DFT results

According to HSE06 hybrid DFT, AuNiF6 in R-3 has a magnitude of the largest Ni magnetic moment within atomic spheres of 1.69 μB, a magnitude of the largest Au magnetic moment within atomic spheres of 0.39 μB and a magnitude of the largest F magnetic moment within atomic spheres of 0.16 μB. At the r2SCAN meta-GGA level, TaMo3O8 in P1 shows a formation energy of -2.31 eV/atom. At the r2SCAN+rVV10 with HSE06 band edges level, a substitutional fluorine impurity at the sulfur site in 1T-TiS2 shows a (0/+1) level relative to the valence band maximum of 0.62 eV and a (0/+1) level's depth below the conduction band minimum of 0.00 eV. According to DFT (PBEsol), Al3AuCa3Ge2 in P-62m has an elastic stiffness c33 of 151.1 GPa, an elastic stiffness c44 of 67.32 GPa, a ν (Hill average) of 0.179, a speed of sound (longitudinal, polycrystalline) of 5.406 km s⁻¹, a v_t (polycrystal) of 3.379 km s⁻¹ and a θ_D from elastic constants of 406.7 K. At the r2SCAN+U level, beta-MnO2 in P42/mnm shows a mean vibrational wavenumber of the Mn sublattice of 336 cm^-1 and a mean vibrational wavenumber of the O sublattice of 499 cm^-1. According to r2SCAN meta-GGA, ZrHfO4 in I41/a has a formation energy relative to the convex hull of 38 meV atom⁻¹, a cohesive energy per atom of 7.64 eV/atom, a D_calc of 8.25 g cm⁻³ and a ΔH_f (incl. SOC) of -3.732 eV/atom. At the r2SCAN meta-GGA level, BaOsGa3 in Pm-3m shows an interband part of Im ε(ω) at a photon energy of 0.5 eV of 1.8, an interband part of Im ε(ω) at a photon energy of 0.75 eV of 5.6, an interband part of Im ε(ω) at a photon energy of 1 eV of 9.0, an interband part of Im ε(ω) at a photon energy of 1.25 eV of 9.2, an interband part of Im ε(ω) at a photon energy of 1.5 eV of 6.7 and an interband part of Im ε(ω) at a photon energy of 2 eV of 7.4. According to r2SCAN meta-GGA, IrMgSr2O6 in Fm-3m has a m_e* of 0.88 m0. According to r2SCAN meta-GGA, NbRbO3 in P4mm has an rms thermal displacement of Rb atoms parallel to c at 298 K of 0.127 Å, a root-mean-square displacement of rubidium perpendicular to the c axis at 298 K of 0.107 Å, an rms thermal displacement of Nb atoms parallel to c at 298 K of 0.107 Å, a root-mean-square displacement of niobium perpendicular to the c axis at 298 K of 0.068 Å, an rms thermal displacement of O atoms parallel to c at 298 K of 0.139 Å and a root-mean-square displacement of oxygen perpendicular to the c axis at 298 K of 0.099 Å. At the r2SCAN meta-GGA level, HfMg14Ca in P4/mmm shows a Drude plasma energy ħΩ_p of 4.08 eV, a root-mean-square Fermi velocity of 5.55 ×10⁵ m/s, a product of resistivity and mean free path of 18.0 ×10⁻¹⁶ Ω m², a ħω_p,min of 4.04 eV, a maximum plasma frequency of 4.10 eV and a ρλ product along the best axis of 17.9 ×10⁻¹⁶ Ω m². According to r2SCAN meta-GGA, Mn6Ge5 in C2/m has an average volume of manganese atoms by Bader partitioning of 12.0 Å3 and an average volume of germanium atoms by Bader partitioning of 18.4 Å3. At the r2SCAN+U level, MnCa4O5 in I4/m shows a distance between the nearest manganese and oxygen atoms of 2.29 Å and a distance between the nearest calcium and oxygen atoms of 2.34 Å. At the r2SCAN meta-GGA level, Cu2Ga in P-62m shows a Drude plasma energy ħΩ_p of 7.08 eV, a root-mean-square Fermi velocity of 9.57 ×10⁵ m/s, a product of resistivity and mean free path of 10.5 ×10⁻¹⁶ Ω m², a ħω_p,min of 5.88 eV, a maximum plasma frequency of 7.60 eV and a ρλ product along the best axis of 9.21 ×10⁻¹⁶ Ω m². At the r2SCAN+rVV10 level, Nb2AgSe4 in Pmc21 shows a shear modulus of elasticity of 22 GPa and an E of 60 GPa. At the r2SCAN meta-GGA level, PdLi8O6 in R-3 shows a m_e* of 4.00 m0. According to optB88-vdW, Hf2ZrSnSe8 in P3m1 has a hole effective mass m_h* harmonically averaged over directions of 0.317 m0.